1. Ba7Cl2F12 (P-6): DFT (r2SCAN) strongest Raman line 252 cm-1, strongest Raman line percent of area 18, strongest Raman line efficiency 11 ×10⁻⁹ per cm per sr, total Raman efficiency 62 ×10⁻⁹ per cm per sr, mean electronic permittivity 2.57
2. ZnPdPt2O6 (Cmmm): DFT (r2SCAN) strongest Raman line 725 cm-1, strongest Raman line percent of area 21, strongest Raman line efficiency 1300 ×10⁻⁹ per cm per sr, total Raman efficiency 6100 ×10⁻⁹ per cm per sr, mean electronic permittivity 9.06
3. SrLa5F17 (P1): DFT (r2SCAN) strongest Raman line 393 cm-1, strongest Raman line percent of area 8, strongest Raman line efficiency 7.6 ×10⁻⁹ per cm per sr, total Raman efficiency 91 ×10⁻⁹ per cm per sr, mean electronic permittivity 2.63
4. AgGaTeSe (I212121): r²SCAN+rVV10 and r²SCAN strongest Raman line 160 cm-1, strongest Raman line percent of area 59, strongest Raman line efficiency 9100 ×10⁻⁹ per cm per sr, total Raman efficiency 15000 ×10⁻⁹ per cm per sr, mean electronic permittivity 8.82
5. double perovskite Cs2NaScF6: DFT (r2SCAN) strongest Raman line 233 cm-1, strongest Raman line percent of area 43, strongest Raman line efficiency 19 ×10⁻⁹ per cm per sr, total Raman efficiency 44 ×10⁻⁹ per cm per sr, mean electronic permittivity 2.29
6. AsS2 (P21): r²SCAN+rVV10 and r²SCAN strongest Raman line 298 cm-1, strongest Raman line percent of area 10, strongest Raman line efficiency 3600 ×10⁻⁹ per cm per sr, total Raman efficiency 36000 ×10⁻⁹ per cm per sr, mean electronic permittivity 7.41
7. Sr2SnS4 (Ama2): r²SCAN+rVV10 and r²SCAN strongest Raman line 338 cm-1, strongest Raman line percent of area 41, strongest Raman line efficiency 1400 ×10⁻⁹ per cm per sr, total Raman efficiency 3400 ×10⁻⁹ per cm per sr, mean electronic permittivity 4.82
8. BaBi2Al2O7 (R32): DFT (r2SCAN) strongest Raman line 639 cm-1, strongest Raman line percent of area 29, strongest Raman line efficiency 170 ×10⁻⁹ per cm per sr, total Raman efficiency 580 ×10⁻⁹ per cm per sr, mean electronic permittivity 3.37
9. CaAu2SnSe4 (I222): r²SCAN+rVV10 and r²SCAN strongest Raman line 183 cm-1, strongest Raman line percent of area 58, strongest Raman line efficiency 10000 ×10⁻⁹ per cm per sr, total Raman efficiency 18000 ×10⁻⁹ per cm per sr, mean electronic permittivity 7.21